DFT results

formula, symmetry, system, method, result
lithium manganese hydroxyphosphate, P1̄, -, r2SCAN+U, lithium electric field gradient (Vzz) 0.063 ×10²¹ V/m²; asymmetry parameter of the electric field gradient at Li 0.89; Li quadrupolar coupling magnitude 0.061 MHz; highest pure quadrupole resonance frequency of lithium 0.034 MHz; hydrogen electric field gradient (Vzz) 3.03 ×10²¹ V/m²; asymmetry parameter of the electric field gradient at H 0.10
Al₂Ag₃K, Cmcm, -, r2SCAN, calculated bandgap 0.00 eV
PtNiBa₂, R3m, -, r2SCAN+rVV10, logarithmic derivative of the magnetic moment with respect to volume -0.50; K 21.4 GPa
film of hexagonal BeO(112̄0) on cubic CdTe(110), -, -, r2SCAN+rVV10, interfacial work of separation 0.228 J/m^2; shortest interfacial contact distance 3.25 angstrom; interface dipole (ID) -0.128 eV
Y₂VO₈As, I4̄m2, -, r2SCAN, maximum directional lattice thermal conductivity at 300 K from the Boltzmann transport equation with r2SCAN 11.84 W/mK
Ca4Nb2O9, P21/c, -, r2SCAN, average Ca Bader charge 1.60 e; average Nb Bader charge 2.83 e; average O Bader charge -1.34 e
BaZn(CO3)F2, P63/m, Al on Zn's site, r2SCAN with HSE06 band edges, emission linewidth at 300 K for hole capture by the 0 charge state 1.19 eV
ZnSn2Br6, C2/c, -, r2SCAN+rVV10, NN Zn–Br separation 2.41 angstrom; NN Sn–Br separation 2.72 angstrom